DFT results

Ni15Zn4Al in P4/mmm, (115) surface
functional: RPBE
remark: on (115), O next to Al, H to Al and Ni
dissociative adsorption barrier of gas-phase H2O (RPBE): 0.50 eV
RPBE activation energy for H2O* dissociation: 0.63 eV
DFT-RPBE transition state energy for dissociative chemisorption of H2O: 0.50 eV